When cubic PbZrO3 (space group Pm-3m) (started as Pm-3m) is calculated with PBEsol (remark: doubtful: it includes the strain energy of another functional's geometry), the relative total energy (I4/m phase taken as zero) is -11.20 meV atom⁻¹.